Zr6InC (R-3) | r2SCAN meta-GGA | Fermi-level DOS projected onto Zr 4d orbitals (per eV per Zr atom) 0.69 | Fermi-level DOS projected onto In 5s orbitals (per eV per In atom) 0.007 | Fermi-level DOS projected onto In 5p orbitals (per eV per In atom) 0.19 | Fermi-level DOS projected onto C 2p orbitals (per eV per C atom) 0.16